A neutral I interstitial (I_{i}) in KICl2 (potassium dichloroiodate(I)) (R-3m) (supercell size: 28 atoms) was studied in hybrid DFT (HSE06), where its maximum host-atom displacement Δr_max equals 0.734 Å.